First-principles data

C7H6AgN5 in P2_1/c by r2SCAN+rVV10 => Pugh's ratio B/G 2.50, vl 3.93 km s⁻¹, shear wave velocity 2.01 km s⁻¹, average speed of sound 2.25 km s⁻¹, Debye temperature (ΘD) 313 K, minimum phonon thermal conductivity 0.97 W m⁻¹ K⁻¹
Nb3Pd in Pm-3n by DFT-PBEsol => V/N 17 Å³ per atom